Computed values

Compound	Symmetry	Functional	Néel temperature TN [K]	Mean-field estimate of the ordering temperature [K]	Weiss temperature [K]
monoclinic Co2 Ge1 Sc2	C2/c	r²SCAN	280	587	265